Co4Ni2AlIn5 (space group I4/mmm) by HSEsol → unit-cell volume (24 atoms) 330.6 Å³, volume per atom 13.78 Å³
Cd5HgZn2Te8 (space group P3m1) by DFT (PBEsol) → cell volume V 522.2 Å³, number of atoms in the cell 16
monoclinic CdZnCl$_4$ (space group C2/m, #12) by PBE+D3(BJ) → conventional cell volume 277.2 Å³, number of formula units Z 2, volume per atom 23.10 Å³
tetragonal Ba$_3$RuO$_7$ (space group P4/mbm, #127) by r2SCAN meta-GGA → unit cell volume (22 atoms) 343.6 Å³
orthorhombic CrSi$_2$ (chromium disilicide) (space group Fddd, #70) by PET-OMat-S (machine-learned potential) → unit cell volume 285.3 Å³, number of formula units Z 8
tetragonal KFeOF$_2$ (space group P4/mmm, #123) by DFT (PBE) → unit cell volume (5 atoms) 67.15 Å³, volume per atom 13.43 Å³
monoclinic SrCu$_3$SO$_3$ (space group Pm, #6) by DFT (PBEsol) → conventional cell volume (Z = 1) 126.4 Å³, volume per atom 15.80 Å³
HfWO5 (space group I4mm) by revPBE → volume of the unit cell (14 atoms) 278.3 Å³